Calculated properties

ScTiC2 in R-3m, dilute Cu impurity / r2SCAN meta-GGA / heat of solution of Cu 0.81 eV / heat of solution of Cu at saturation 0.83 eV / change of volume by one atom of Cu 11.2 Å³ / excess of the heat at saturation over that from the element 0.02 eV